formula  space group  method  result
tetragonal CuGaSn  I4mm  PET-OMat-S (machine-learned potential)  unit cell volume (Z = 2) 113.4 Å³
La5Fe3Al2  I213  r²SCAN  volume of the conventional unit cell 992.4 Å³; number of formula units Z 4
hexagonal Ti3Co3BP2  P-62m  r²SCAN  unit-cell volume (9 atoms) 104.0 Å³
monoclinic ordered Bi2Se0.5Te2.5  C2/m  PBEsol  cell volume V 680.2 Å³; number of atoms in the cell 20
10H-SiC  P3m1  SevenNet-0 (machine-learned potential)  unit-cell volume 209.9 Å³; number of atoms in the cell 20; volume per atom 10.50 Å³
rhombohedral Co3Pd4  R-3m  PBEsol  unit cell volume (hexagonal axes, Z = 3) 272.6 Å³
tetragonal Lu2SnO  P4/nmm  r2SCAN+rVV10  unit cell volume (8 atoms) 162.1 Å³
orthorhombic Sr2MnO3  Immm  PET-OMat-S (machine-learned potential)  cell volume V 181.6 Å³; number of formula units Z 2
tetragonal Pb4SnSe5  I4/mmm  MACE-MPA-0 (machine-learned potential)  cell volume V 594.3 Å³; number of formula units Z 2; volume per atom 29.71 Å³
K2Pt  I4/mcm  r2SCAN+rVV10  unit cell volume 372.2 Å³; number of atoms in the cell 12; volume per atom 31.02 Å³
tetragonal Ba4Zn6TlSiSn8  I-42m  PET-OMat-S (machine-learned potential)  volume of the unit cell (Z = 2) 1102 Å³; volume per atom 27.55 Å³
La4Au2Zn5Ag  Fmm2  HSE03  unit cell volume (Z = 4) 1139 Å³; volume per atom 23.73 Å³
Sn2SiO4  Cc  r2SCANh  conventional cell volume 457.8 Å³; number of atoms in the cell 28
hexagonal Ca2AgCuP2  P-6m2  r²SCAN  cell volume V (Z = 1) 118.1 Å³
cubic LaAuGe  P213  r²SCAN  unit cell volume 302.6 Å³; number of formula units Z 4
tetragonal NaIn3P2Se2  P-4m2  PET-OMAD-S (machine-learned potential)  unit-cell volume 223.0 Å³; number of atoms in the cell 8